{"formula": "Ni2PtFeMn2", "sg": "P3m1", "xc": "LDA+SOC", "net moment [μB per atom]": 1.80}
{"formula": "ThCe2N3", "sg": "P-3m1", "xc": "r²SCAN", "net moment [μB per atom]": 0.27}
{"formula": "Y4C5", "sg": "Pbam", "xc": "r²SCAN", "net moment [μB per atom]": 0.00}
{"formula": "Rh4Ni3Si", "sg": "I4/mmm", "xc": "r²SCAN", "net moment [μB per atom]": 0.28}
{"formula": "AlNiCo", "sg": "P3m1", "xc": "PBEsol+SOC", "net moment [μB per atom]": 0.58}
{"formula": "YbNi2As2", "sg": "P4/nmm", "xc": "r²SCAN", "net moment [μB per atom]": 0.00}
{"formula": "MgHf12InGe4C6", "sg": "P-6", "xc": "r²SCAN", "net moment [μB per atom]": 0.00}
{"formula": "NiSi2S5", "sg": "C2/m", "xc": "r2SCAN+rVV10", "net moment [μB per atom]": 0.00}
{"formula": "CaBa2O3", "sg": "P-3m1", "xc": "r²SCAN", "net moment [μB per atom]": 0.00}
{"formula": "Fe2ScGe2", "sg": "I4/mmm", "xc": "r²SCAN", "net moment [μB per atom]": 1.05}
{"formula": "SrNiIrGe2", "sg": "I-4m2", "xc": "r²SCAN", "net moment [μB per atom]": 0.00}
{"formula": "MnCoGa", "sg": "I4mm", "xc": "HSE", "net moment [μB per atom]": 1.73}
{"formula": "MoLi2RbBr8", "sg": "P-1", "xc": "r2SCAN+U+rVV10", "net moment [μB per atom]": 0.08}
{"formula": "W3Co", "sg": "Pm-3n", "xc": "MS1", "net moment [μB per atom]": 0.48}
{"formula": "Zn2Cd2AsPI2", "sg": "Pc", "xc": "r2SCANh", "net moment [μB per atom]": 0.00}
{"formula": "NiFBr", "sg": "P21/m", "xc": "HISS", "net moment [μB per atom]": 0.67}
{"formula": "Mo2Zr2Si", "sg": "P-1", "xc": "r²SCAN", "net moment [μB per atom]": 0.00}
{"formula": "Sc3Rh4Al", "sg": "P4/nmm", "xc": "r²SCAN", "net moment [μB per atom]": 0.00}
{"formula": "Zr5Sc3", "sg": "Pmm2", "xc": "r²SCAN", "net moment [μB per atom]": 0.00}
{"formula": "Zr3V3N", "sg": "Fd-3m", "xc": "r²SCAN", "net moment [μB per atom]": 0.01}
{"formula": "GdKS2", "sg": "R-3m", "xc": "GGA-PBEsol", "net moment [μB per atom]": 1.75}
{"formula": "MoNb2B6", "sg": "P6/mmm", "xc": "r²SCAN", "net moment [μB per atom]": 0.00}
{"formula": "FeLaO3", "sg": "P4mm", "xc": "r2SCAN+U", "net moment [μB per atom]": 0.00, "expt.": "FeLaO3 (orthorhombic perovskite, Pnma): saturation moment per atom = 0.0088 μB (single crystal, in a saturating field, weak ferromagnetic moment of canted antiferromagnet)"}
{"formula": "VInI3", "sg": "R3c", "xc": "r2SCAN+U+rVV10", "net moment [μB per atom]": 0.00}
{"formula": "SrBa2TeO6", "sg": "C2/m", "xc": "r2SCAN+rVV10", "net moment [μB per atom]": 0.00}
{"formula": "Pt2Pd3Rh2", "sg": "C2/m", "xc": "r²SCAN", "net moment [μB per atom]": 0.66}
{"formula": "V2CrCN2", "sg": "Fmmm", "case": "+1% biaxial (001) strain at constant perpendicular cell length", "xc": "r²SCAN", "remark": "doubtful", "net moment [μB per atom]": 0.00}
{"formula": "Cd3InAlO6", "sg": "R3m", "xc": "r²SCAN", "net moment [μB per atom]": 0.00}
{"formula": "Rh2Sr", "sg": "Fd-3m", "xc": "r²SCAN", "net moment [μB per atom]": 0.17}
{"formula": "Np3LiCs3Se8", "sg": "R-3m", "xc": "r2SCAN+rVV10", "net moment [μB per atom]": 0.00}
{"formula": "Pd6CoFe", "sg": "P4/mmm", "xc": "GGA-PBEsol", "net moment [μB per atom]": 0.90}
{"formula": "In2Ru3Zr2", "sg": "I4/mmm", "xc": "r²SCAN", "net moment [μB per atom]": 0.00}